{"compound": "antiperovskite Sc₃AlC", "space_group": "Pm3̄m", "method": "SCAN+rVV10", "cell volume (Z = 1) [Å³]": 90.97}
{"compound": "tetragonal LiNiOF", "space_group": "P4/nmm", "method": "PBE+U", "cell volume (Z = 4) [Å³]": 144.2}
{"compound": "rhombohedral GeI₂", "space_group": "R3̄m", "method": "rVV10", "cell volume (hexagonal axes, 27 atoms) [Å³]": 986.1}
{"compound": "Ca2SnSb", "space_group": "Amm2", "method": "MACE-MPA-0 (machine-learned potential)", "cell volume (8 atoms) [Å³]": 240.3}
{"compound": "trigonal Ba₃MgTa₂O₉", "space_group": "P3̄m1", "method": "HSE06", "cell volume [Å³]": 204.8, "number of formula units Z": 1}
{"compound": "orthorhombic RuWO₅", "space_group": "Amm2", "method": "PET-MAD-S 1.6 (machine-learned potential)", "cell volume [Å³]": 180.7, "number of formula units Z": 2, "volume per atom [Å³]": 12.91}
{"compound": "orthorhombic Ba₃Al₂Ge₃", "space_group": "Cmcm", "method": "PBEsol", "cell volume [Å³]": 881.9, "number of formula units Z": 4}
{"compound": "rhombohedral GaAlO₃", "space_group": "R3c", "method": "PBEsol", "cell volume (hexagonal axes, 30 atoms) [Å³]": 273.4, "volume per atom [Å³]": 9.114}
{"compound": "NdAuAs2", "space_group": "Cmme", "method": "r2SCAN+rVV10", "cell volume [Å³]": 357.3, "number of atoms in the cell": 16, "volume per atom [Å³]": 22.33}
{"compound": "cubic Cs₃ScF₆", "space_group": "Fm3̄m", "method": "SCAN+rVV10", "cell volume (Z = 4) [Å³]": 869.8}
{"compound": "orthorhombic EuBiW₂O₉", "space_group": "Pnma", "method": "PBE0", "cell volume [Å³]": 733.2, "number of formula units Z": 4}
{"compound": "trigonal MgInN", "space_group": "P3̄m1", "method": "r2SCAN", "cell volume [Å³]": 100.7, "number of formula units Z": 2}
{"compound": "hexagonal Ba₃Pt₃Al₂", "space_group": "P6̄2m", "method": "vdW-DF3-opt2", "cell volume [Å³]": 227.4, "number of atoms in the cell": 8}
{"compound": "L12 TiIr₃", "method": "HSE06", "cell volume [Å³]": 56.38, "number of atoms in the cell": 4, "volume per atom [Å³]": 14.09}
{"compound": "VTiTaO6", "space_group": "P42nm", "method": "PBEsol", "cell volume (Z = 2) [Å³]": 192.4}
{"compound": "VTaP2", "space_group": "Pmc21", "method": "PBEsol", "cell volume [Å³]": 114.7, "number of formula units Z": 2, "volume per atom [Å³]": 14.33}
{"compound": "hexagonal SiC", "space_group": "P6̄m2", "method": "GFN1-xTB (tight binding)", "cell volume (Z = 1) [Å³]": 19.54}
{"compound": "TiAlAs", "space_group": "Fdd2", "method": "r2SCAN", "cell volume (Z = 8) [Å³]": 376.8}
{"compound": "CuHgBe2InTe5", "space_group": "P21", "method": "HSE06", "cell volume (Z = 2) [Å³]": 553.2}
{"compound": "galena (PbS)", "space_group": "Fm3̄m", "method": "LDA", "cell volume (Z = 4) [Å³]": 200.8}
{"compound": "orthorhombic Ta₂SiGe₃", "space_group": "Amm2", "method": "RPBE", "cell volume [Å³]": 198.1, "number of formula units Z": 2}
{"compound": "trigonal SrYZn₂Ga₂", "space_group": "P3̄m1", "method": "PET-OMat-S (machine-learned potential)", "cell volume (6 atoms) [Å³]": 137.2}
{"compound": "trigonal Mo₂SSeTe₂", "space_group": "P3m1", "method": "rVV10", "cell volume [Å³]": 137.9, "number of formula units Z": 1}
{"compound": "trigonal ZrSSe", "space_group": "P3̄m1", "method": "rev-vdW-DF2", "cell volume (Z = 2) [Å³]": 143.0}